According to PBEsol, with HSE06's band energies, Ag₃Rb₃P₂ [R3̄m] has an acoustic-phonon share of the inverse hole mobility 1/μ_h (nearest 5%) of 5 %, a momentum relaxation time τ_m for holes of 6 fs, a mobility of holes in the c direction for tetragonal, trigonal or hexagonal symmetry of 6 cm2/V·s, a μ_h (best axis, full matrix elements) of 8 cm2/V·s, a magnitude of the Seebeck coefficient at a hole concentration of 10¹⁸ cm⁻³ in that model of 600 μV K⁻¹ and a HSE06 valence-band density-of-states mass of 2.09 m_0.